Zn2PI (I-42d)
functional: r2SCAN+rVV10
volume of the unit cell (Z = 4): 403.7 Å³
volume per atom: 25.23 Å³

hexagonal LaAuSn (P6₃mc)
functional: r2SCAN+D3(BJ)-ATM
unit cell volume: 156.1 Å³
number of atoms in the cell: 6
volume per atom: 26.01 Å³